DFT results

## Sc$_{6}$AsS$_{5}$(10$\bar{1}$) surface [#12], Sc$_{6}$AsS$_{5}$ termination above Sc$_{6}$AsS$_{5}$
DFT-r2SCAN results
surface formation energy: 0.65 J/m2

## AlSr$_{3}$LiSb$_{2}$Se$_{2}$(001) surface [#10]
r²SCAN+rVV10 results
surface formation energy: 0.63 J/m2

## RhRuZr$_{4}$(101) surface [#123], 12.5 Å thick layer
DFT-PBEsol results
surface formation energy: 2.12 J/m2

## Ga$_{2}$ZnPdSr(100) surface [#119], 6.6 Å thick layer
PET-OMat-S (machine-learned potential) results
surface formation energy: 0.74 J/m2

## Sc$_{4}$Sr$_{3}$O$_{9}$(01$\bar{1}$5) surface [#146]
DFT-r2SCAN results
surface formation energy: 1.19 J/m2

## Hf$_{3}$Th$_{7}$O$_{20}$($\bar{3}$11) surface [#1]
DFT-r2SCAN results
surface formation energy: 1.02 J/m2

## SnZr$_{2}$N(20$\bar{2}$1) surface [#194]
DFT-r2SCAN results
surface formation energy: 1.39 J/m2

## Cu$_{2}$Ba$_{4}$O$_{7}$(131) surface [#65]
DFT-r2SCAN results
surface formation energy: 0.53 J/m2

## BaBiO(BO3) [Pnma], (100) surface
r²SCAN+rVV10 results
surface formation energy: 0.61 J/m2

## Al$_{2}$Ga$_{3}$N$_{3}$P$_{2}$(11$\bar{2}$0) surface [#160], 6.8 Å thick layer
DFT-r2SCAN results
surface formation energy: 0.67 J/m2

## UBiTe [P4/nmm], (100) surface, 6.5 Å film
PBEsol+D4 results
remark: doubtful: it includes the strain energy of another functional's geometry
surface formation energy: 1.13 J/m2

## Zr$_{4}$CN(101) surface [#109]
DFT-r2SCAN results
surface formation energy: 2.05 J/m2

## Mo$_{2}$Nb$_{6}$Hf(40$\bar{3}$) surface [#12]
DFT-r2SCAN results
surface formation energy: 2.37 J/m2

## Sc2NiIn [Fm-3m], (311) surface, no spin
DFT-PBEsol results
remark: perhaps lowered by a distortion
surface formation energy: 1.20 J/m2

## TaTiB$_{2}$(114) surface [#109]
DFT-r2SCAN results
surface formation energy: 3.35 J/m2

## LuNi5 [P6/mmm], (10-11) surface
DFT-r2SCAN results
surface formation energy: 2.24 J/m2

## TaNb3Ru4 [P4/mmm], (001) surface, ending in half a plane of Nb over Ru
DFT-r2SCAN results
surface formation energy: 2.63 J/m2

## Co$_{4}$FeMn$_{3}$(110) surface [#123]
DFT-r2SCAN results
surface formation energy: 2.50 J/m2

## Ti$_{3}$SbN(310) surface [#221]
DFT-r2SCAN results
surface formation energy: 1.43 J/m2

## Os$_{2}$YbSi$_{2}$(103) surface [#139], Os termination above Si
DFT-r2SCAN results
surface formation energy: 1.92 J/m2

## LaSeO3F [P21/m], (001) surface, 13.4 Å film
DFT-PBEsol results
surface formation energy: 0.53 J/m2

## GaTaHfC(10$\bar{1}$0) surface [#164], 13.7 Å thick layer
DFT-HSE06 results
remark: doubtful: it includes the strain energy of another functional's geometry
surface formation energy: 2.85 J/m2

## Pd$_{3}$Ni$_{2}$(001) surface [#15]
DFT-r2SCAN results
surface formation energy: 1.55 J/m2

## PbPt$_{4}$Ge$_{6}$P$_{6}$(31$\bar{4}$2) surface [#148]
DFT-PBEsol results
surface formation energy: 1.29 J/m2